Calculated properties

At the r2SCAN+U level, V₂O₃ in P1̄, triclinic shows a net magnetic moment of 0.00 μB per atom.

According to r2SCAN meta-GGA, KEuF₄ in Pnma, orthorhombic has a net magnetic moment of 1.00 μB per atom.

At the r2SCAN meta-GGA level, Ca2Ni6P5 in Pmmn shows a net magnetic moment of 0.00 μB per atom.

According to r2SCAN meta-GGA, Cs₂Cd₅SnSe₈ in C2/c, monoclinic has a net magnetic moment of 0.00 μB per atom.

At the r2SCAN meta-GGA level, FePt₆Sn in P4/mmm, tetragonal shows a net magnetic moment of 0.00 μB per atom.

At the r2SCAN+U+rVV10 level, CoBr₂·4H₂O in P2₁/c, monoclinic shows a net magnetic moment of 0.20 μB per atom.

According to r2SCAN meta-GGA, LaMg₃Co₈ in R3m, rhombohedral has a net magnetic moment of 0.99 μB per atom.

At the r2SCAN meta-GGA level, MnAuSi₂ in P4/mmm, tetragonal shows a net magnetic moment of 0.01 μB per atom.

At the r2SCAN meta-GGA level, Sc₄Co₂Ni in R3̄m, rhombohedral shows a net magnetic moment of 0.00 μB per atom.

According to r2SCAN+U+rVV10, β-TiBr3 in P63/mcm has a net magnetic moment of 0.00 μB per atom.

At the HSE06 hybrid DFT level, Ba₃CoO₆ in C2/m, monoclinic shows a net magnetic moment of 0.30 μB per atom.

According to r2SCAN meta-GGA, MgHfZrN₃ in C2/m, monoclinic has a net magnetic moment of 0.00 μB per atom.

At the DFT (PBEsol) level, Rb₂MnF₄ in Fmmm, orthorhombic shows a net magnetic moment of 0.00 μB per atom.

According to r2SCAN meta-GGA, Ca5SiO4(PO4)2 in P212121 has a net magnetic moment of 0.00 μB per atom.

In the lab, unstrained FeGe (B20, P213) shows a saturation moment per atom of 0.5 μB (bulk, field-saturated helimagnet). At the DFT-LDA level, kagome FeGe ((101̄0) biaxial strain, ε∥ = +3%, ε⊥ = 0) shows a net magnetic moment of 0.97 μB per atom.

According to r2SCAN+U, spinel CdFe₂O₄ has a net magnetic moment of 0.00 μB per atom.

According to r2SCAN+rVV10, CaCoOS in Cmc2₁, orthorhombic ([010]–[100] shear strain: +3%) has a net magnetic moment of 0.00 μB per atom.

According to r2SCAN+U, CuV₂O₆ in C2/c, monoclinic has a net magnetic moment of 0.00 μB per atom.

At the r2SCAN meta-GGA level, Zr2Mn5Sn3 in I4/mmm (remark: the magnetic order is undecided) shows a net magnetic moment of 0.00 μB per atom.

According to r2SCAN+rVV10, CuMoTeO₆ in P2₁2₁2, orthorhombic has a net magnetic moment of 0.11 μB per atom.

According to r2SCAN+rVV10, GaSiSb in P3, trigonal has a net magnetic moment of 0.00 μB per atom.

According to r2SCAN meta-GGA, Cu₂VO₃(PO₄) in Cm, monoclinic has a net magnetic moment of 0.00 μB per atom.

At the r2SCAN meta-GGA level, ScRuP in P6̄2m, hexagonal shows a net magnetic moment of 0.00 μB per atom.

According to r2SCAN meta-GGA, Ra₂HgF₈ in Immm, orthorhombic has a net magnetic moment of 0.06 μB per atom.

At the r2SCAN+rVV10 level, CuAu₆Al₂ in Fmmm, orthorhombic shows a net magnetic moment of 0.00 μB per atom.

At the r2SCAN+U level, CsNaNpI6 in P-31c shows a net magnetic moment of 0.00 μB per atom.

According to vdW-DF-cx, Fe₂Ga₂O₅ in P3̄m1, trigonal (opposite spins on successive (112̄0) layers) has a net magnetic moment of 0.00 μB per atom.

At the r2SCAN meta-GGA level, LiInSeS in Pmc2₁, orthorhombic shows a net magnetic moment of 0.00 μB per atom.

According to r2SCAN meta-GGA, Cs₂TcF₇ in C2/c, monoclinic has a net magnetic moment of 0.00 μB per atom.

According to r2SCAN+U, CsBe₂UCl₈ in R3̄, rhombohedral has a net magnetic moment of 0.25 μB per atom.

According to DFT (PBEsol), Hf₂Mo₂TiO₁₀ in R3m, rhombohedral has a net magnetic moment of 0.27 μB per atom.

According to r2SCAN meta-GGA, AgPb₂PuO₆ in R3, rhombohedral has a net magnetic moment of 0.00 μB per atom.